Simulation summary

When Rh3PtBi4 (space group P2/m) is calculated with r2SCAN meta-GGA, the electrons per atom (filled shells, Rh 4d) is 8.5, the band centre from the Fermi level (filled shells, Rh 4d) is -2.37 eV, the electrons per atom (filled shells, Pt 5d) is 9.1, the band centre from the Fermi level (filled shells, Pt 5d) is -3.51 eV, the electrons per atom (filled shells, Bi 6s) is 1.8 and the band centre from the Fermi level (filled shells, Bi 6s) is -11.43 eV. We ran r2SCAN meta-GGA on chalcopyrite Ga0.5Al0.5As and found that its electrons per atom (filled shells, As 4p) is 3.8 and its band centre from the valence band top (filled shells, As 4p) is -2.75 eV. We ran r2SCAN meta-GGA on Ta2Ca3O8 (space group I41/a, no. 88) and found that its electrons per atom (filled shells, Ta 5d) is 2.4, its band centre from the valence band top (filled shells, Ta 5d) is -3.11 eV, its electrons per atom (filled shells, O 2p) is 5.1 and its band centre from the valence band top (filled shells, O 2p) is -1.69 eV. We ran r2SCAN meta-GGA on AmYbSr2O6 (space group P21/c, no. 14) and found that its electrons per atom (filled shells, Yb 5d) is 1.2, its band centre from the valence band top (filled shells, Yb 5d) is -2.98 eV, its electrons per atom (filled shells, Yb 4f) is 13, its band centre from the valence band top (filled shells, Yb 4f) is -1.44 eV, its electrons per atom (filled shells, Am 6d) is 1.5 and its band centre from the valence band top (filled shells, Am 6d) is -3.32 eV. When YAu2In (space group P63/mmc) is calculated with r2SCAN meta-GGA, the electrons per atom (filled shells, In 5p) is 2.5 and the band centre from the Fermi level (filled shells, In 5p) is -3.08 eV. When NiScGe2 (space group Immm, no. 71) is calculated with r2SCAN meta-GGA, the electrons per atom (filled shells, Sc 3d) is 1.9, the band centre from the Fermi level (filled shells, Sc 3d) is -2.35 eV, the electrons per atom (filled shells, Ni 3d) is 8.9, the band centre from the Fermi level (filled shells, Ni 3d) is -2.67 eV, the electrons per atom (filled shells, Ge 4s) is 1.4 and the band centre from the Fermi level (filled shells, Ge 4s) is -9.22 eV. When Cs2GeB4S9 (space group C2, no. 5) is calculated with r2SCAN+rVV10, the electrons per atom (filled shells, Cs 5p) is 6.0, the band centre from the valence band top (filled shells, Cs 5p) is -7.83 eV, the electrons per atom (filled shells, Ge 4s) is 1.2, the band centre from the valence band top (filled shells, Ge 4s) is -10.15 eV, the electrons per atom (filled shells, Ge 4p) is 2.2 and the electrons per atom (filled shells, B 2p) is 2.3. We ran r2SCAN+rVV10 on Ba2Ge2Bi (space group P4/mbm, no. 127) and found that its electrons per atom (filled shells, Ba 5p) is 6.0, its band centre from the Fermi level (filled shells, Ba 5p) is -13.59 eV, its electrons per atom (filled shells, Ge 4s) is 1.7, its band centre from the Fermi level (filled shells, Ge 4s) is -7.75 eV, its electrons per atom (filled shells, Ge 4p) is 3.3 and its band centre from the Fermi level (filled shells, Ge 4p) is -1.77 eV. When Ti2RhSe6 (space group C2/m, no. 12) is calculated with r2SCAN+rVV10, the electrons per atom (filled shells, Rh 4d) is 7.9, the band centre from the Fermi level (filled shells, Rh 4d) is -3.00 eV, the electrons per atom (filled shells, Ti 3d) is 2.7, the band centre from the Fermi level (filled shells, Ti 3d) is -2.72 eV, the electrons per atom (filled shells, Se 4p) is 4.4 and the band centre from the Fermi level (filled shells, Se 4p) is -2.97 eV. We ran r2SCAN meta-GGA on AlYGeO5 (space group Pbam, no. 55) and found that its electrons per atom (filled shells, Ge 4p) is 1.0, its band centre from the valence band top (filled shells, Ge 4p) is -4.43 eV, its electrons per atom (filled shells, O 2p) is 5.0 and its band centre from the valence band top (filled shells, O 2p) is -2.34 eV. When Zr2Sc3N4 (space group C2/m, no. 12) is calculated with r2SCAN meta-GGA, the electrons per atom (filled shells, Sc 3d) is 1.6, the band centre from the Fermi level (filled shells, Sc 3d) is -3.18 eV, the electrons per atom (filled shells, Zr 4d) is 2.6, the band centre from the Fermi level (filled shells, Zr 4d) is -3.00 eV, the electrons per atom (filled shells, N 2p) is 4.2 and the band centre from the Fermi level (filled shells, N 2p) is -4.33 eV. We ran r2SCAN+U on PuMn2Sr3O9 (space group P-3m1, no. 164) and found that its electrons per atom (filled shells, Mn 3d) is 4.8, its band centre from the valence band top (filled shells, Mn 3d) is -4.53 eV, its electrons per atom (filled shells, Pu 6d) is 1.6, its band centre from the valence band top (filled shells, Pu 6d) is -3.97 eV, its electrons per atom (filled shells, Pu 5f) is 4.8 and its band centre from the valence band top (filled shells, Pu 5f) is -1.76 eV. We ran r2SCAN+rVV10 on PtLaSb (space group P63/mmc, no. 194) and found that its electrons per atom (filled shells, La 5d) is 2.0, its band centre from the Fermi level (filled shells, La 5d) is -2.97 eV, its electrons per atom (filled shells, La 4f) is 0.2, its band centre from the Fermi level (filled shells, La 4f) is -2.05 eV, its electrons per atom (filled shells, Pt 5d) is 9.1 and its band centre from the Fermi level (filled shells, Pt 5d) is -3.46 eV. We ran r2SCAN meta-GGA on Co2Y2B2C (space group C2/m, no. 12) and found that its electrons per atom (filled shells, Y 4d) is 2.1, its electrons per atom (filled shells, Co 3d) is 7.7, its band centre from the Fermi level (filled shells, Co 3d) is -2.84 eV, its electrons per atom (filled shells, B 2p) is 2.5, its band centre from the Fermi level (filled shells, B 2p) is -3.18 eV and its electrons per atom (filled shells, C 2p) is 3.2. We ran r2SCAN+U+rVV10 on V2RbCsCl8 (space group R-3, no. 148) and found that its electrons per atom (filled shells, Cs 5p) is 6.0, its band centre from the valence band top (filled shells, Cs 5p) is -7.15 eV, its electrons per atom (filled shells, Rb 4p) is 6.0, its band centre from the valence band top (filled shells, Rb 4p) is -9.80 eV, its electrons per atom (filled shells, V 3d) is 3.4 and its band centre from the valence band top (filled shells, V 3d) is -2.12 eV. When SnBa4SbO (space group Cmcm, no. 63) is calculated with r2SCAN+rVV10, the electrons per atom (filled shells, Ba 5p) is 5.9, the band centre from the Fermi level (filled shells, Ba 5p) is -13.50 eV, the electrons per atom (filled shells, Sn 5s) is 1.7, the band centre from the Fermi level (filled shells, Sn 5s) is -6.19 eV, the electrons per atom (filled shells, Sn 5p) is 3.9 and the band centre from the Fermi level (filled shells, Sn 5p) is -0.61 eV. We ran r2SCAN meta-GGA on Fe2CaAsN (space group Cmcm, no. 63) and found that its electrons per atom (filled shells, Fe 3d) is 6.6, its band centre from the Fermi level (filled shells, Fe 3d) is -3.12 eV, its electrons per atom (filled shells, As 4s) is 1.6, its band centre from the Fermi level (filled shells, As 4s) is -12.28 eV, its electrons per atom (filled shells, As 4p) is 4.2 and its band centre from the Fermi level (filled shells, As 4p) is -4.31 eV. We ran r2SCAN meta-GGA on BaCu3Si2 (space group C2/m) and found that its electrons per atom (filled shells, Ba 5p) is 6.0, its band centre from the Fermi level (filled shells, Ba 5p) is -13.71 eV, its electrons per atom (filled shells, Cu 3d) is 9.7, its band centre from the Fermi level (filled shells, Cu 3d) is -3.49 eV, its electrons per atom (filled shells, Si 3p) is 3.6 and its band centre from the Fermi level (filled shells, Si 3p) is -3.03 eV. When C8H5NOS2 (space group Pna21, no. 33) is calculated with r2SCAN+rVV10, the electrons per atom (filled shells, C 2p) is 2.7, the band centre from the valence band top (filled shells, C 2p) is -5.21 eV, the electrons per atom (filled shells, H 1s) is 0.7, the band centre from the valence band top (filled shells, H 1s) is -6.22 eV, the electrons per atom (filled shells, O 2p) is 4.6 and the band centre from the valence band top (filled shells, O 2p) is -3.98 eV. We ran r2SCAN meta-GGA on Sc2RuAl (space group P4/mmm) and found that its electrons per atom (filled shells, Sc 3d) is 1.8, its band centre from the Fermi level (filled shells, Sc 3d) is -1.89 eV, its electrons per atom (filled shells, Ru 4d) is 7.5, its band centre from the Fermi level (filled shells, Ru 4d) is -2.08 eV, its electrons per atom (filled shells, Al 3p) is 2.5 and its band centre from the Fermi level (filled shells, Al 3p) is -2.28 eV. We ran r2SCAN+rVV10 on PaCe2Rb2Se6 (space group C2/m, no. 12) and found that its electrons per atom (filled shells, Pa 5f) is 1.8, its band centre from the valence band top (filled shells, Pa 5f) is -1.02 eV, its electrons per atom (filled shells, Se 4p) is 4.7 and its band centre from the valence band top (filled shells, Se 4p) is -2.89 eV. We ran r2SCAN meta-GGA on LaPt3Si (space group I4mm) and found that its electrons per atom (filled shells, Si 3p) is 2.7 and its band centre from the Fermi level (filled shells, Si 3p) is -4.65 eV. When Ag3ScY4 (space group Pmmm, no. 47) is calculated with r2SCAN meta-GGA, the electrons per atom (filled shells, Y 4d) is 2.2, the band centre from the Fermi level (filled shells, Y 4d) is -1.62 eV, the electrons per atom (filled shells, Sc 3d) is 1.7, the band centre from the Fermi level (filled shells, Sc 3d) is -1.01 eV, the electrons per atom (filled shells, Ag 4d) is 9.7 and the band centre from the Fermi level (filled shells, Ag 4d) is -5.19 eV. When RbNpS2O8 (space group P21/c, no. 14) is calculated with r2SCAN+U, the electrons per atom (filled shells, S 3p) is 1.2, the band centre from the valence band top (filled shells, S 3p) is -8.31 eV, the electrons per atom (filled shells, O 2p) is 4.8 and the band centre from the valence band top (filled shells, O 2p) is -5.04 eV. When Zn2CuLa (space group F-43m, no. 216) is calculated with r2SCAN meta-GGA, the electrons per atom (filled shells, Zn 3d) is 10 and the band centre from the Fermi level (filled shells, Zn 3d) is -7.17 eV. When CrCuCs2Se4 (space group Fddd, no. 70) is calculated with r2SCAN+rVV10, the electrons per atom (filled shells, Se 4p) is 4.7 and the band centre from the Fermi level (filled shells, Se 4p) is -2.48 eV. When BiPt2BaSb (space group P21/m, no. 11) is calculated with r2SCAN+rVV10, the electrons per atom (filled shells, Ba 5p) is 6.0, the band centre from the Fermi level (filled shells, Ba 5p) is -13.52 eV, the electrons per atom (filled shells, Pt 5d) is 9.2, the band centre from the Fermi level (filled shells, Pt 5d) is -3.25 eV, the electrons per atom (filled shells, Bi 6s) is 1.8 and the band centre from the Fermi level (filled shells, Bi 6s) is -11.18 eV. We ran r2SCAN+rVV10 on Ti2N2BrCl (space group Pmm2, no. 25) and found that its electrons per atom (filled shells, Ti 3d) is 2.2, its band centre from the valence band top (filled shells, Ti 3d) is -3.50 eV, its electrons per atom (filled shells, N 2p) is 4.1, its band centre from the valence band top (filled shells, N 2p) is -3.27 eV, its electrons per atom (filled shells, Br 4p) is 5.3 and its band centre from the valence band top (filled shells, Br 4p) is -2.39 eV. We ran r2SCAN meta-GGA on CoTi3Te (space group P21/m, no. 11) and found that its electrons per atom (filled shells, Ti 3d) is 3.0, its band centre from the Fermi level (filled shells, Ti 3d) is -1.67 eV, its electrons per atom (filled shells, Co 3d) is 7.9, its band centre from the Fermi level (filled shells, Co 3d) is -2.31 eV, its electrons per atom (filled shells, Te 5s) is 1.7 and its band centre from the Fermi level (filled shells, Te 5s) is -13.09 eV. We ran r2SCAN+rVV10 on SnRb2Sb2Se6 (space group P-3, no. 147) and found that its electrons per atom (filled shells, Rb 4p) is 6.0, its band centre from the valence band top (filled shells, Rb 4p) is -10.78 eV, its electrons per atom (filled shells, Sn 5s) is 1.3, its band centre from the valence band top (filled shells, Sn 5s) is -7.63 eV, its electrons per atom (filled shells, Sn 5p) is 2.0 and its electrons per atom (filled shells, Sb 5s) is 1.8. When CuY2Ge3 (space group Fmmm, no. 69) is calculated with r2SCAN meta-GGA, the electrons per atom (filled shells, Y 4d) is 2.2, the band centre from the Fermi level (filled shells, Y 4d) is -2.60 eV, the electrons per atom (filled shells, Cu 3d) is 9.7, the band centre from the Fermi level (filled shells, Cu 3d) is -3.99 eV, the electrons per atom (filled shells, Ge 4s) is 1.3 and the band centre from the Fermi level (filled shells, Ge 4s) is -9.70 eV. We ran r2SCAN+rVV10 on C22H16F6O2S2 (space group P-1) and found that its electrons per atom (filled shells, C 2p) is 2.6, its band centre from the valence band top (filled shells, C 2p) is -5.54 eV, its electrons per atom (filled shells, H 1s) is 0.7, its band centre from the valence band top (filled shells, H 1s) is -6.08 eV, its electrons per atom (filled shells, O 2p) is 4.2 and its band centre from the valence band top (filled shells, O 2p) is -4.95 eV.